[r2SCAN] NbWAsP (space group Imm2, no. 44): unit-cell volume (8 atoms) = 128.0 Å³, volume per atom = 15.99 Å³
[r2SCAN+rVV10] Pt5Ni4 (space group C2/m, no. 12): cell volume = 239.5 Å³, number of atoms in the cell = 18
[EAM (force field)] MgTiNi4 (space group F-43m, no. 216): unit-cell volume (Z = 4) = 333.3 Å³
[r2SCAN+rVV10] Th4GeAs3 (space group Pm-3m): volume of the unit cell (Z = 1) = 217.4 Å³, volume per atom = 27.17 Å³
[r2SCAN] BaSrNi2Zn2Ge4 (space group C222): conventional cell volume (20 atoms) = 388.9 Å³
[r2SCAN] Rb3NiO2 (space group P42/mnm, no. 136): conventional cell volume (Z = 2) = 287.9 Å³, volume per atom = 23.99 Å³
[r2SCAN+D3(BJ)] AuAlS2 (space group Pccm, no. 49): unit cell volume (8 atoms) = 175.9 Å³
[r2SCAN] VRuRhZn (space group F-43m): cell volume (Z = 4) = 211.8 Å³
[PET-OMAD-S (machine-learned potential)] Au8AgSn2 (space group C2/m, no. 12): unit cell volume = 400.2 Å³, number of atoms in the cell = 22
[PBE] PbGeH8 (space group Amm2, no. 38) (remark: doubtful: it relaxed to a cell whose proportions differ from the given one's by over 8%): cell volume V (Z = 2) = 224.7 Å³
[r2SCAN+D3(BJ)] C6H8Tl2O4 (space group P-1, no. 2): cell volume (Z = 1) = 211.9 Å³
[rev-vdW-DF2] HgO (mercury monoxide) (space group C2, no. 5): unit cell volume = 199.7 Å³, number of formula units Z = 6
[PET-OMAD-S (machine-learned potential)] RbCdBiBr2Cl4 (space group C2, no. 5): cell volume V = 617.9 Å³, number of atoms in the cell = 18
[r2SCAN] B5PBi2Sb2 (space group Imm2, no. 44): conventional cell volume = 352.3 Å³, number of formula units Z = 2, volume per atom = 17.61 Å³
[EAM (force field)] L12 CoPt3: unit-cell volume (Z = 1) = 55.80 Å³
[r2SCAN+rVV10] La4Bi2S9 (space group Pnma): unit cell volume (60 atoms) = 1479 Å³